DFT results

We ran r²SCAN on Sc2Mg2Ru (No. 139) and found that its volume of the unit cell is 206.2 Å³ and its number of formula units Z is 2.
When AgCdAlTe3 (No. 21) is calculated with HSE06, the volume of the unit cell (Z = 4) is 774.0 Å³.
When Ti4PtZn (No. 123) is calculated with GGA-PBEsol, the volume of the unit cell (6 atoms) is 93.59 Å³.
When Fe12Co3Ni (No. 221) is calculated with r²SCAN, the volume of the unit cell is 183.6 Å³ and the number of formula units Z is 1.
When Tl2CdSnSe4 (I-42m) is calculated with OFR2, the volume of the unit cell is 440.6 Å³ and the number of atoms in the cell is 16.
We ran r2SCAN+D3(BJ) on In2Ga4Te3SSe2 (No. 8) and found that its volume of the unit cell (Z = 2) is 701.0 Å³.
When LaGa2 (P6/mmm) is calculated with MS2, the volume of the unit cell (Z = 1) is 70.31 Å³.
We ran GGA-PBEsol on AuCu2In (No. 164) and found that its volume of the unit cell is 63.04 Å³ and its number of atoms in the cell is 4.